Calculated properties

DFT-r2SCAN run on Nb2P3 (C2/m) finished: volumetric mass density = 5.207 g/cm³, mean NN distance = 2.442 angstrom, unit-cell parameter a = 13.35 angstrom, b lattice parameter = 3.366 angstrom, c = 9.649 angstrom, conventional-cell β = 124.9 deg
DFT-r2SCAN run on monoclinic Mg2HgSe3 (Cc) finished: volumetric mass density = 4.93 g/cm³, E_hull (compound itself excluded from the hull) = 14 meV per atom, cohesive energy of the solid = 2.97 eV/atom